Calculated properties

r2SCAN predicts that Sr2Ga3Si (space group No. 69) has an electric field gradient Vzz at Si of -0.41 ×10²¹ V/m² and an EFG asymmetry parameter η at the Si site of 0.34.
r2SCAN predicts that Hf3Ni4Ge4 (space group No. 71) has an electric field gradient Vzz at Ni of 0.98 ×10²¹ V/m², an EFG asymmetry parameter η at the Ni site of 0.56, a magnitude of CQ(Ni) of 3.82 MHz and a highest Ni NQR frequency of 2.01 MHz.
r2SCAN+rVV10 predicts that Ba4O3 (space group No. 215) has an electric field gradient Vzz at Ba of 17.6 ×10²¹ V/m², an EFG asymmetry parameter η at the Ba site of 0.00, a magnitude of CQ(Ba) of 100 MHz, a highest Ba NQR frequency of 50.2 MHz, an electric field gradient Vzz at O of 0.70 ×10²¹ V/m² and an EFG asymmetry parameter η at the O site of 0.00.
r2SCAN predicts that Na2CoAgH6 (space group P-3m1) has an electric field gradient Vzz at Na of 1.24 ×10²¹ V/m², an EFG asymmetry parameter η at the Na site of 0.00, a magnitude of CQ(Na) of 3.11 MHz, a highest Na NQR frequency of 1.56 MHz, an electric field gradient Vzz at Co of 2.74 ×10²¹ V/m² and an EFG asymmetry parameter η at the Co site of 0.00.
r2SCAN predicts that Pt3Cu4Zn (space group No. 71) has an electric field gradient Vzz at Zn of -2.15 ×10²¹ V/m², an EFG asymmetry parameter η at the Zn site of 0.12, a magnitude of CQ(Zn) of 6.33 MHz and a highest Zn NQR frequency of 1.89 MHz.
r2SCAN gives Hf2TiAgN (space group No. 123) an electric field gradient Vzz at Hf of -27.8 ×10²¹ V/m², an EFG asymmetry parameter η at the Hf site of 0.02, a magnitude of CQ(Hf) of 2266 MHz, a highest Hf NQR frequency of 486 MHz, an electric field gradient Vzz at Ti of -8.24 ×10²¹ V/m² and an EFG asymmetry parameter η at the Ti site of 0.02.
r2SCAN predicts that SrPdRuO6 (space group No. 149) has an electric field gradient Vzz at Sr of -3.15 ×10²¹ V/m², an EFG asymmetry parameter η at the Sr site of 0.38, a magnitude of CQ(Sr) of 23.3 MHz, a highest Sr NQR frequency of 3.83 MHz, an electric field gradient Vzz at Ru of 6.32 ×10²¹ V/m² and an EFG asymmetry parameter η at the Ru site of 0.75.
r2SCAN predicts that La2Pd6Ga (space group No. 164) has an electric field gradient Vzz at La of -3.95 ×10²¹ V/m², an EFG asymmetry parameter η at the La site of 0.00, a magnitude of CQ(La) of 19.7 MHz, a highest La NQR frequency of 4.22 MHz, an electric field gradient Vzz at Pd of -12.0 ×10²¹ V/m² and an EFG asymmetry parameter η at the Pd site of 0.66.
r2SCAN+rVV10 gives Ca3La2UP6 (space group No. 12) an electric field gradient Vzz at La of 4.85 ×10²¹ V/m², an EFG asymmetry parameter η at the La site of 0.07, a magnitude of CQ(La) of 24.1 MHz and a highest La NQR frequency of 5.17 MHz.
r2SCAN gives Ti8CrGe2 (space group Immm) an electric field gradient Vzz at Cr of 5.22 ×10²¹ V/m², an EFG asymmetry parameter η at the Cr site of 0.79, a magnitude of CQ(Cr) of 18.9 MHz, a highest Cr NQR frequency of 10.4 MHz, an electric field gradient Vzz at Ge of 3.06 ×10²¹ V/m² and an EFG asymmetry parameter η at the Ge site of 0.91.
r2SCAN gives monoclinic 6H-perovskite Ba3CaIr2O9 an electric field gradient Vzz at Ca of 0.24 ×10²¹ V/m², an EFG asymmetry parameter η at the Ca site of 0.08, a magnitude of CQ(Ca) of 0.233 MHz and a highest Ca NQR frequency of 0.050 MHz.
r2SCAN gives Sr3SmRhO6 (space group No. 167) an electric field gradient Vzz at O of 8.29 ×10²¹ V/m², an EFG asymmetry parameter η at the O site of 0.21, a magnitude of CQ(O) of 5.13 MHz and a highest O NQR frequency of 1.53 MHz.
r2SCAN predicts that VPd6Cd (space group P4/mmm) has an electric field gradient Vzz at V of 1.97 ×10²¹ V/m², an EFG asymmetry parameter η at the V site of 0.00, a magnitude of CQ(V) of 2.47 MHz, a highest V NQR frequency of 0.530 MHz, an electric field gradient Vzz at Cd of 1.93 ×10²¹ V/m² and an EFG asymmetry parameter η at the Cd site of 0.00.
r2SCAN gives Sr3Pd4Zn4 (space group No. 217) an electric field gradient Vzz at Sr of -8.98 ×10²¹ V/m², an EFG asymmetry parameter η at the Sr site of 0.00, a magnitude of CQ(Sr) of 66.2 MHz, a highest Sr NQR frequency of 11.0 MHz, an electric field gradient Vzz at Pd of -6.28 ×10²¹ V/m² and an EFG asymmetry parameter η at the Pd site of 0.00.
r2SCAN gives Mo5N6 (space group No. 193) an electric field gradient Vzz at N of 1.13 ×10²¹ V/m², an EFG asymmetry parameter η at the N site of 0.38, a magnitude of CQ(N) of 0.559 MHz and a highest N NQR frequency of 0.473 MHz.
r2SCAN gives NiIr (space group No. 166) an electric field gradient Vzz at Ni of 1.41 ×10²¹ V/m², an EFG asymmetry parameter η at the Ni site of 0.00, a magnitude of CQ(Ni) of 5.52 MHz and a highest Ni NQR frequency of 2.76 MHz.
r2SCAN gives rhombohedral YOF (space group R-3m) an electric field gradient Vzz at F of 1.09 ×10²¹ V/m² and an EFG asymmetry parameter η at the F site of 0.00.
r2SCAN+rVV10 gives LaGaSb2 (space group No. 191) an electric field gradient Vzz at La of 2.71 ×10²¹ V/m², an EFG asymmetry parameter η at the La site of 0.65, a magnitude of CQ(La) of 13.5 MHz, a highest La NQR frequency of 2.76 MHz, an electric field gradient Vzz at Ga of -10.8 ×10²¹ V/m² and an EFG asymmetry parameter η at the Ga site of 0.62.
r2SCAN gives Cu6Au5Si (space group No. 71) an electric field gradient Vzz at Si of -0.71 ×10²¹ V/m² and an EFG asymmetry parameter η at the Si site of 0.46.
r2SCAN predicts that Sc2Pd2Ga3Ge (space group No. 8) has an electric field gradient Vzz at Ge of 4.60 ×10²¹ V/m², an EFG asymmetry parameter η at the Ge site of 0.58, a magnitude of CQ(Ge) of 21.8 MHz and a highest Ge NQR frequency of 3.53 MHz.
r2SCAN+rVV10 gives TlCaInSe3 (space group No. 63) an electric field gradient Vzz at Tl of -3.31 ×10²¹ V/m², an EFG asymmetry parameter η at the Tl site of 0.01, an electric field gradient Vzz at Ca of 1.79 ×10²¹ V/m², an EFG asymmetry parameter η at the Ca site of 0.00, a magnitude of CQ(Ca) of 1.76 MHz and a highest Ca NQR frequency of 0.378 MHz.
r2SCAN predicts that Ac3V2N6 (space group No. 139) has an electric field gradient Vzz at V of 4.60 ×10²¹ V/m², an EFG asymmetry parameter η at the V site of 0.00, a magnitude of CQ(V) of 5.78 MHz and a highest V NQR frequency of 1.24 MHz.
r2SCAN predicts that BaPd2Si (space group Pnma) has an electric field gradient Vzz at Ba of -9.44 ×10²¹ V/m², an EFG asymmetry parameter η at the Ba site of 0.17, a magnitude of CQ(Ba) of 53.9 MHz, a highest Ba NQR frequency of 27.1 MHz, an electric field gradient Vzz at Si of -1.29 ×10²¹ V/m² and an EFG asymmetry parameter η at the Si site of 0.43.
r2SCAN+U predicts that NiV11O18 (space group No. 1) has an electric field gradient Vzz at Ni of 0.73 ×10²¹ V/m², an EFG asymmetry parameter η at the Ni site of 0.65, a magnitude of CQ(Ni) of 2.86 MHz and a highest Ni NQR frequency of 1.53 MHz.
r2SCAN gives BaMg2In4Ga (space group R-3m) an electric field gradient Vzz at Ba of -3.33 ×10²¹ V/m², an EFG asymmetry parameter η at the Ba site of 0.00, a magnitude of CQ(Ba) of 19.0 MHz, a highest Ba NQR frequency of 9.50 MHz, an electric field gradient Vzz at Mg of 0.34 ×10²¹ V/m² and an EFG asymmetry parameter η at the Mg site of 0.00.
r2SCAN gives Ni3RhIr (space group P-1) an electric field gradient Vzz at Rh of 1.44 ×10²¹ V/m².
r2SCAN+U predicts that Cu2Ru3O8 (space group No. 12) has an electric field gradient Vzz at Cu of -14.6 ×10²¹ V/m², an EFG asymmetry parameter η at the Cu site of 0.15, a magnitude of CQ(Cu) of 77.9 MHz and a highest Cu NQR frequency of 39.1 MHz.
r2SCAN+rVV10 gives C15H11I2MnN3 (space group C2/c) an electric field gradient Vzz at Mn of 4.79 ×10²¹ V/m², an EFG asymmetry parameter η at the Mn site of 0.45, a magnitude of CQ(Mn) of 38.2 MHz, a highest Mn NQR frequency of 11.1 MHz, an electric field gradient Vzz at I of 20.3 ×10²¹ V/m² and an EFG asymmetry parameter η at the I site of 0.24.
r2SCAN gives MgNi3Al2 (space group No. 123) an electric field gradient Vzz at Mg of -0.52 ×10²¹ V/m², an EFG asymmetry parameter η at the Mg site of 0.00, a magnitude of CQ(Mg) of 2.49 MHz, a highest Mg NQR frequency of 0.748 MHz and an electric field gradient Vzz at Al of 0.04 ×10²¹ V/m².
r2SCAN+U gives Y2Mo2O7 (space group No. 88) an electric field gradient Vzz at Y of -10.9 ×10²¹ V/m², an EFG asymmetry parameter η at the Y site of 0.69, an electric field gradient Vzz at Mo of 11.9 ×10²¹ V/m², an EFG asymmetry parameter η at the Mo site of 0.56, a magnitude of CQ(Mo) of 6.32 MHz and a highest Mo NQR frequency of 1.80 MHz.
r2SCAN+U+rVV10 gives (NH4)2VOF4 (space group No. 33) an electric field gradient Vzz at V of 6.01 ×10²¹ V/m², an EFG asymmetry parameter η at the V site of 0.17, a magnitude of CQ(V) of 7.56 MHz, a highest V NQR frequency of 1.61 MHz, an electric field gradient Vzz at O of -1.12 ×10²¹ V/m² and an EFG asymmetry parameter η at the O site of 0.41.
r2SCAN+rVV10 gives RaCaI4 (space group No. 13) an electric field gradient Vzz at Ra of -8.02 ×10²¹ V/m², an EFG asymmetry parameter η at the Ra site of 0.47, an electric field gradient Vzz at Ca of 0.96 ×10²¹ V/m², an EFG asymmetry parameter η at the Ca site of 0.88, a magnitude of CQ(Ca) of 0.947 MHz and a highest Ca NQR frequency of 0.186 MHz.